First-principles data

1. PrCd3P3 in P63/mmc: r²SCAN shifted to the HSE06 gap (remark: 4f levels left out) computed blueshift of the absorption onset from the bandgap 0.67 eV, photon energy at which the direct absorption coefficient reaches 10 μm⁻¹ 2.19 eV, direct-transition absorption coefficient α(589 nm) 7.7 per μm, theoretical maximum power conversion efficiency of a 0.5 μm thick solar cell from direct absorption 15.5 %
2. NbRhO4 in C2/m: r²SCAN shifted to the HSE06 gap computed blueshift of the absorption onset from the bandgap 0.12 eV, photon energy at which the direct absorption coefficient reaches 10 μm⁻¹ 2.74 eV, direct-transition absorption coefficient α(589 nm) 0.00 per μm, theoretical maximum power conversion efficiency of a 0.5 μm thick solar cell from direct absorption 9.0 %
3. FePSe in P21/c: r²SCAN shifted to the HSE06 gap computed blueshift of the absorption onset from the bandgap 0.26 eV, photon energy at which the direct absorption coefficient reaches 10 μm⁻¹ 1.40 eV, direct-transition absorption coefficient α(589 nm) 17 per μm, theoretical maximum power conversion efficiency of a 0.5 μm thick solar cell from direct absorption 23.7 %
4. Co6OF11 in Amm2: r²SCAN+U shifted to the HSE06 gap computed blueshift of the absorption onset from the bandgap 0.21 eV, photon energy at which the direct absorption coefficient reaches 10 μm⁻¹ 3.12 eV, direct-transition absorption coefficient α(589 nm) 0.00 per μm, theoretical maximum power conversion efficiency of a 0.5 μm thick solar cell from direct absorption 7.5 %
5. RaPb5S6 in C2/m: r²SCAN shifted to the HSE06 gap+SOC computed blueshift of the absorption onset from the bandgap 0.20 eV, photon energy at which the direct absorption coefficient reaches 10 μm⁻¹ 1.78 eV, direct-transition absorption coefficient α(589 nm) 19 per μm, theoretical maximum power conversion efficiency of a 0.5 μm thick solar cell from direct absorption 28.1 %
6. cadmium selenide in Pmmn: r²SCAN+rVV10 shifted to the HSE06 gap computed blueshift of the absorption onset from the bandgap 0.11 eV, photon energy at which the direct absorption coefficient reaches 10 μm⁻¹ 2.80 eV, direct-transition absorption coefficient α(589 nm) 5.1 per μm, theoretical maximum power conversion efficiency of a 0.5 μm thick solar cell from direct absorption 26.9 %
7. AlSe2 in C2/m: r²SCAN+rVV10 shifted to the HSE06 gap computed blueshift of the absorption onset from the bandgap 0.63 eV, photon energy at which the direct absorption coefficient reaches 10 μm⁻¹ 2.77 eV, direct-transition absorption coefficient α(589 nm) 0.13 per μm, theoretical maximum power conversion efficiency of a 0.5 μm thick solar cell from direct absorption 12.4 %
8. TlBS3 in Cc: r²SCAN shifted to the HSE06 gap computed blueshift of the absorption onset from the bandgap 0.47 eV, photon energy at which the direct absorption coefficient reaches 10 μm⁻¹ 3.28 eV, direct-transition absorption coefficient α(589 nm) 0.00 per μm, theoretical maximum power conversion efficiency of a 0.5 μm thick solar cell from direct absorption 3.5 %
9. HfBa4N4 in P-1: r²SCAN shifted to the HSE06 gap computed blueshift of the absorption onset from the bandgap 0.25 eV, photon energy at which the direct absorption coefficient reaches 10 μm⁻¹ 2.79 eV, direct-transition absorption coefficient α(589 nm) 1.0 per μm, theoretical maximum power conversion efficiency of a 0.5 μm thick solar cell from direct absorption 21.1 %
10. Hf2Pd2AlBi in I-42d: r²SCAN shifted to the HSE06 gap computed blueshift of the absorption onset from the bandgap 0.47 eV, photon energy at which the direct absorption coefficient reaches 10 μm⁻¹ 1.48 eV, direct-transition absorption coefficient α(589 nm) 42 per μm, theoretical maximum power conversion efficiency of a 0.5 μm thick solar cell from direct absorption 12.2 %
11. magnesium manganite in Imma: r²SCAN+U shifted to the HSE06 gap computed blueshift of the absorption onset from the bandgap 0.43 eV, photon energy at which the direct absorption coefficient reaches 10 μm⁻¹ 2.41 eV, direct-transition absorption coefficient α(589 nm) 2.0 per μm, theoretical maximum power conversion efficiency of a 0.5 μm thick solar cell from direct absorption 16.4 %
12. Ag3TeSe3Br in R3m: r²SCAN+rVV10 shifted to the HSE06 gap computed blueshift of the absorption onset from the bandgap 0.32 eV, photon energy at which the direct absorption coefficient reaches 10 μm⁻¹ 2.29 eV, direct-transition absorption coefficient α(589 nm) 2.6 per μm, theoretical maximum power conversion efficiency of a 0.5 μm thick solar cell from direct absorption 18.7 %
13. TlLiSe2 in I-42d: r²SCAN+rVV10 shifted to the HSE06 gap computed blueshift of the absorption onset from the bandgap 0.03 eV, photon energy at which the direct absorption coefficient reaches 10 μm⁻¹ 2.37 eV, direct-transition absorption coefficient α(589 nm) 6.7 per μm, theoretical maximum power conversion efficiency of a 0.5 μm thick solar cell from direct absorption 28.2 %
14. Fr2Mg2Te3 in C2/m: r²SCAN+rVV10 shifted to the HSE06 gap computed blueshift of the absorption onset from the bandgap 0.73 eV, photon energy at which the direct absorption coefficient reaches 10 μm⁻¹ 3.60 eV, direct-transition absorption coefficient α(589 nm) 0.00 per μm, theoretical maximum power conversion efficiency of a 0.5 μm thick solar cell from direct absorption 7.0 %
15. HgCuSBr in Pbam: r²SCAN shifted to the HSE06 gap computed blueshift of the absorption onset from the bandgap 0.25 eV, photon energy at which the direct absorption coefficient reaches 10 μm⁻¹ 2.82 eV, direct-transition absorption coefficient α(589 nm) 2.6 per μm, theoretical maximum power conversion efficiency of a 0.5 μm thick solar cell from direct absorption 23.4 %
16. V4CrS8 in P63/mmc: r²SCAN shifted to the HSE06 gap computed blueshift of the absorption onset from the bandgap 0.01 eV, photon energy at which the direct absorption coefficient reaches 10 μm⁻¹ 1.06 eV, direct-transition absorption coefficient α(589 nm) 36 per μm, theoretical maximum power conversion efficiency of a 0.5 μm thick solar cell from direct absorption 30.8 %